Computed values

D019 Al3Y by DFT (r2SCAN) -> cohesive energy 4.20 eV per atom
Ta6GeSb (Pm-3) by DFT (LDA) -> volume 17.1 Å³/atom